Simulation summary

With DFT (r2SCAN), we obtain for trigonal Al₂Cu₃Pd₄ (P3̄m1) a width of the photon-energy range with hyperbolic dispersion of 0.00 eV and an average imaginary part of the interband relative permittivity (800–2500 nm) of 40. Calculations on alpha-tantalum hemicarbide (P3̄m1) with DFT (r2SCAN) yield an rms atomic displacement of tantalum per Cartesian direction at 0 K of 0.025 Å and an rms atomic displacement of carbon per Cartesian direction at 0 K of 0.048 Å. With DFT (r2SCAN), we obtain for monoclinic Ta₃NdO₉ (P2₁/m) a mean Nd Bader volume of 16.1 Å³, a mean Ta Bader volume of 9.1 Å³ and a mean O Bader volume of 13.8 Å³. Calculations on tetragonal Rh₃Ta (I4/mmm) with HSEsol yield a DOS within ~0.2 eV of E_F of 0.520 states/eV per atom. With DFT (r2SCAN), we obtain for hexagonal calcium oxide (P6₃/mmc) a formation energy relative to the convex hull of 54 meV/atom, an E_coh of 5.63 eV per atom and a D_calc of 3.38 g/cm^3. As measured, CaO (Fm-3m) has a cohesive energy of 1062 kJ/mol (heats of formation) and a density of 3.4 g/cm³ (298 K). With r2SCAN+rVV10, we obtain for tetragonal InAuSe₂ (P4₂/m) a bulk elastic modulus of 16 GPa. Calculations on trigonal Al₂NbTi₃C₂ (P3m1) with DFT (r2SCAN) yield a stiffness matrix element C11 of 334 GPa, a stiffness matrix element C12 of 76.4 GPa, a stiffness matrix element C13 of 75.4 GPa, a stiffness matrix element C33 of 297 GPa, a stiffness matrix element C44 of 126 GPa and a stiffness matrix element C14 of -4.4 GPa. Calculations on orthorhombic Rh₄Y₃Si₄ (Immm) with DFT (r2SCAN) yield an atomic volume of 17.9 Å³ per atom. With r2SCAN+rVV10 shifted to the HSE06 gap, we obtain for AgHgCl4 (P21/c) a static refractive index n(0) of 2.28, an ε_∞ of 5.22, a refractive index at a wavelength of 589 nm of 1.84, an optical anisotropy Δn in the long-wavelength limit of 0.697, an optical birefringence at 589 nm of 0.837 and an E_onset (direct absorption, α = 1/μm) of 1.52 eV. With DFT (r2SCAN), we obtain for Sc2Ir4GaAl (P4/mmm) (remark: metallic, and in good metals electrons carry most of the heat) a K/μ of 1.91, a longitudinal speed of sound of 5.22 km s⁻¹, a S-wave velocity V_S of 2.90 km s⁻¹, an average sound speed v_avg of 3.23 km s⁻¹, a Debye temperature of 390 K and a lower limit of lattice thermal conductivity of 1.0 W/(m K). With DFT (r2SCAN), we obtain for Ti5AuZn4 (Pmmm) a theoretical E_gap with SO coupling of 0.00 eV. Calculations on YPTeS3 (P-1) with r2SCAN+rVV10 yield a stiffness matrix element C24 of 0.4 GPa, a stiffness matrix element C25 of 2.4 GPa, a stiffness matrix element C26 of -0.3 GPa, a stiffness matrix element C34 of 3.4 GPa, a stiffness matrix element C35 of -8.0 GPa and a stiffness matrix element C36 of -0.5 GPa. With r2SCAN+rVV10, we obtain for the orthorhombic VB(010)/tetragonal GeO₂(110) interface (remark: this method failed a lab check: work of separation) a W_sep of 2.74 J/m2. With hybrid DFT (HSE06), we obtain for orthorhombic AlGa₂PN₂ (Imm2) a theoretical electronic band gap of 0.73 eV. Calculations on monoclinic CuRaS₃ (P2₁) with r2SCAN+rVV10 yield a mean Bader effective charge Q_B of Ra of 1.54 e, a mean Bader effective charge Q_B of Cu of 0.57 e and a mean Bader effective charge Q_B of S of -0.70 e. With HSEsol, we obtain for cubic dysprosium oxide an E_f of -3.81 eV per atom. In the lab, it shows a formation enthalpy of -1866 kJ/mol (298 K). With hybrid DFT (HSE06), we obtain for the (100) facet of β-AlGaO₃ (O-terminated, with AlO beneath, from the bulk band edges) a surface ionization energy of 7.86 eV. With r2SCAN+rVV10 shifted to the HSE06 gap, we obtain for HTeO3 (Pna21) a static refractive index n(0) of 1.97, an ε_∞ of 3.87, a refractive index at a wavelength of 589 nm of 2.02, an optical anisotropy Δn in the long-wavelength limit of 0.098, an optical birefringence at 589 nm of 0.111 and an Abbe number (ν_d) of 26. Calculations on orthorhombic AgBa₄Ge₃ (Pmm2) with DFT (r2SCAN) yield a mean Bader effective charge Q_B of Ba of 1.15 e, a mean Bader effective charge Q_B of Ag of -0.95 e and a mean Bader effective charge Q_B of Ge of -1.22 e. Calculations on monoclinic Zn₂Si₂SbAs₃ (C2) with HSE06 + SOC yield a Seebeck coefficient S (undoped, DOS scattering, 900 K) of -507 μV/K. With DFT (r2SCAN), we obtain for tetragonal Al₄GaAu₃Y₂ (P4̄m2) a DOS(E_F) of 0.34 per eV per atom. Calculations on tetragonal Al₂SrGe₂ (I4/mmm) with DFT (r2SCAN) yield a mean Bader effective charge Q_B of Sr of 1.44 e, a mean Bader effective charge Q_B of Al of 1.69 e and a mean Bader effective charge Q_B of Ge of -2.41 e. With G₀W₀@r2SCAN, plus r2SCAN's shift by spin-orbit coupling, we obtain for orthorhombic Cs₂Sb (Pnma) (lattice parameters and atomic positions from r2SCAN+rVV10) a theoretical lowest direct bandgap of 1.23 eV. Calculations on tetragonal Ba₂Sb (I4/mmm) (ε = -1.5% along [110], all other strain components zero) with rMGGAC (remark: doubtful) yield a DOS within ~0.2 eV of E_F of 0.398 states/eV per atom. With r2SCAN with HSE06 band edges, we obtain for the Nb₃Te/Si(100) interface (remark: this method failed its lab check) an n-SBH of 0.48 eV and a p-SBH of 0.64 eV. Calculations on monoclinic YNMO (C2/m) with r2SCAN+U yield a mean Y Bader volume of 12.4 Å³, a mean Ni Bader volume of 8.1 Å³, a mean Mn Bader volume of 6.5 Å³ and a mean O Bader volume of 11.6 Å³. With DFT (r2SCAN), we obtain for orthorhombic Al₃Ni₃Er₅Ge₄ (Pmmn) a stiffness matrix element C11 of 198 GPa, a stiffness matrix element C12 of 83.8 GPa, a stiffness matrix element C13 of 64.4 GPa, a stiffness matrix element C22 of 189 GPa, a stiffness matrix element C23 of 55.7 GPa and a stiffness matrix element C33 of 193 GPa. With HSE06 + SOC, we obtain for mobile electrons in orthorhombic CuGeON (Pmc2₁) a Seebeck coefficient (1e+18 cm⁻³ doping, 300 K) of -407 μV/K, a Seebeck coefficient (1e+19 cm⁻³ doping, 300 K) of -216 μV/K, a Seebeck coefficient (1e+20 cm⁻³ doping, 300 K) of -70 μV/K and a Seebeck coefficient (1e+21 cm⁻³ doping, 300 K) of -38 μV/K. With HSE06+D3(BJ), we obtain for trigonal VTaSnS₆ (P3̄1m) (remark: not the ground state) a theoretical electronic band gap of 0.00 eV. With DFT (LDA), we obtain for a 2D form of silicon carbide a CBM depth below vacuum of 2.76 eV. With r2SCAN+rVV10, we obtain for the γ-Mg₂GeO₄(110)/tetragonal SnO₂(100) interface a W_sep of 1.87 J/m2, a shortest interatomic distance across the interface of 1.83 Å and an interfacial dipole of -1.06 eV. With DFT (r2SCAN), we obtain for alpha-thorium (treated as non-magnetic) an E_f of 0.00 eV per atom.